Calculated properties

Calculations on Na2TlGaPo4 (I-4) with HSE06+D3 yield a calculated Eg^dir of 0.70 eV, a density of 6.72 g/cm³ and an energy above the convex hull of competing phases of 155 meV atom⁻¹.

Calculations on AuBiW2O8 (#2) with DFT (r2SCAN) yield a formation energy from the elements of -1.78 eV atom⁻¹.

With DFT (r2SCAN), we obtain for SrAl3 (#59) a formation energy from the elements of -0.21 eV atom⁻¹.

With hybrid DFT (HSE06), we obtain for Ge on the Y site adjacent to a H interstitial (Ge_Y–H_i) in bixbyite Y2O3 a pairing energy for Fermi level at the host's own trapped hole's level (positive = bound) of 0.31 eV, a pairing energy for Fermi level in the middle of the gap (positive = bound) of 0.31 eV and a pairing energy for neutral pair from neutral constituents (positive = bound) of 3.28 eV.

Calculations on RbNdTe2 (#166) with r²SCAN+rVV10 and r²SCAN yield a position of the strongest infrared absorption band of 104 cm^-1, an integrated intensity of the strongest infrared absorption band of 553 km/mol, a ΣI_IR of 663 km/mol and a highest polar LO phonon frequency of 161 cm^-1.

With r²SCAN+rVV10, we obtain for β-TeO2 (#61) a mean Bader charge on tellurium atoms of 2.46 e and a mean Bader charge on oxygen atoms of -1.23 e.

Calculations on O on the P site (OP) in ordered GaAs0.25P0.75 (#215) (at the chemical potential limit most favorable to the defect) with r²SCAN with HSE06 band edges yield a defect formation energy E^f for a mid-gap Fermi level of 2.23 eV.

Calculations on NiRh2Zn8 (#71) with DFT (r2SCAN) yield a cell volume per atom of 13.6 Å³/atom.

Calculations on pyrargyrite (Ag3SbS3) (#161) with DFT (r2SCAN) yield a me* of 0.45 mₑ.

With r²SCAN+U, we obtain for NaLi2NpCl6 (R3) a minimum lithium–chlorine bond distance d_min of 2.49 angstrom, a minimum neptunium–chlorine bond distance d_min of 2.74 angstrom and a minimum sodium–chlorine bond distance d_min of 2.76 angstrom.

With r²SCAN+rVV10, we obtain for ordered Sr0.5Ca0.5I2 (#10) a conduction-band effective mass at 4° from the normal to the (001) plane of 0.49 mₑ, a me*[010] of 0.66 mₑ and a me* at 4° from a of 1.9 mₑ.

With DFT (r2SCAN), we obtain for CoTa6C3S6 (C2/m) a modulus of elasticity in shear of 82 GPa and an E of 200 GPa.

With DFT (r2SCAN), we obtain for Ta2W4Mo (#166) a NN W–W separation of 2.68 angstrom and a minimum tantalum–molybdenum bond distance d_min of 2.76 angstrom.

With DFT (r2SCAN), we obtain for Ag3V4O12 (P1) a K0 of 71 GPa.

Calculations on SnSTe (#12) with r²SCAN+rVV10 yield a density of 5.350 g/cm³, a mean distance to the closest neighbouring atom of 2.708 angstrom, a length of lattice vector a of 13.36 angstrom, a lattice parameter b of 3.873 angstrom, a unit cell dimension c of 6.710 angstrom and a conventional-cell β of 95.36 degrees.

With DFT (PBEsol), we obtain for BaCaMg (I4mm) a lowest zone-center optical phonon frequency (negative if imaginary) of 91.29 cm^-1, a phonon-induced electrical resistivity parallel to the basal plane at room temperature of 39.41 μΩ·cm, a ρc (phonon-limited, 300 K) of 51.78 μΩ·cm, an electron-phonon coupling strength λ of 0.326 and a conduction-electron mean free path at room temperature of 5.566 nm.